Calculated properties

formula & symmetry & method & remark & ΔE$_f$ [eV atom⁻¹] \\
\hline
TiTaIrNi$_5$ & Pmm2 & SCAN & doubtful: it includes the strain energy of another functional's geometry & -0.48 \\